DFT results

1. Rh3Ni5 (Cmmm): DFT (r2SCAN) magnetic moment 7.07 μB per formula unit
2. BiBaCs (P-62m): r2SCAN+rVV10 magnetic moment 0.00 μB per formula unit
3. MgP2H4 (P-4m2): DFT (r2SCAN) magnetic moment 0.00 μB per formula unit
4. NbPbS2 (P63/mmc): DFT (r2SCAN) magnetic moment 0.00 μB per formula unit